Calculations on orthorhombic strontium hydride fluoride (SrHF) [Pnma] with r2SCAN yield a calculated Eg^dir of 4.25 eV.
Calculations on CaV2O6 [C2/m] with GW (G0W0@r2SCAN) yield a calculated Eg^dir of 4.54 eV, a Z_VBM of 0.72 and a CBM quasiparticle weight Z of 0.73.